Simulation summary

As1 Ca2 Mg1 Sb1 (Cmc21) was studied in PET-OMat-S (machine-learned potential), where its volume of the unit cell (Z = 4) equals 550.6 Å³ and its volume per atom equals 27.53 Å³.